Calculated properties

trigonal Co8 Hf3 Mg1 (P3m1, no. 156) / r²SCAN / conventional cell volume (12 atoms): 161.9 Å³